DFT results

compound & space group & case & functional & result \\
\hline
cubic SnNiRhMn & F4̄3m, cubic & +3% biaxial strain in the (111) plane, other dimensions held & revPBE & electronic DOS in a window of about ±0.2 eV centered on the Fermi energy 0.778 states/eV per atom; ⟨vF⟩ 4.029 10⁵ m/s; spin polarization near the Fermi level -34.79 %; largest on-site spin moment 3.741 μB \\
tetragonal Al₂Os₂LaB & P4/mmm, tetragonal & - & PBEsol with the coupling to phonons & γ 5.26 mJ/(mol K²) \\
cubic GaNi₂Ti & Fm3̄m, cubic & on the lattice of TiNi2Sn & DFT-LDA & electronic DOS in a window of about ±0.2 eV centered on the Fermi energy 0.886 states/eV per atom; ⟨vF⟩ 2.739 10⁵ m/s; Hill shear modulus 28.82 GPa; Young's modulus (Voigt–Reuss–Hill average) 80.00 GPa; second-order elastic constant C11 143.2 GPa; second-order elastic constant C12 107.0 GPa \\
hexagonal ScLaGe₃ & P6₃/mmc, hexagonal & - & r²SCAN & ρ 5.99 g/cm^3; energy relative to the most stable decomposition products 28 meV/atom; atomization energy per atom 4.71 eV atom⁻¹; DOS at EF 0.51 per eV per atom \\
tetragonal Co₂YSi₂ & I4/mmm, tetragonal & - & DFT-LDA & atomic volume 13.9 Å³/atom \\
PtAuCu6 & Fm-3m & - & GGA-PBE & bulk modulus B 154 GPa \\
trigonal La₂PI₂ & P3̄m1, trigonal & - & r2SCAN+rVV10 & bulk modulus B 28 GPa \\
rhombohedral PtPdLi₂ & R3̄m, rhombohedral & - & r2SCAN, for the best-conducting or the mean polarisation & lowest plasmon resonance energy (max-conductivity or avg. polarization) 9.78 eV \\
trigonal Al₃As₂Sb & P3m1, trigonal & - & GW (G₀W₀@PBE) & calculated electronic band gap 1.27 eV \\
monoclinic ordered RuSbTe₀.₅S₀.₅(001) slab & P2₁, monoclinic & 18.0 Å film & GGA-PBEsol & vacuum work function 4.10 eV \\
CaRh2P2 & I4/mmm & - & phonons alone in PBEsol, at 300 K & electron MFP at 300 K 5.5 nm \\
cubic ordered Ba₀.₂₅Sr₀.₇₅Cl₂ & Pm3̄m, cubic & - & PET-OMAD-S (machine-learned potential) & shear sound speed (polycrystalline) 1.988 km/s; Debye temperature from elastic constants 217.4 K \\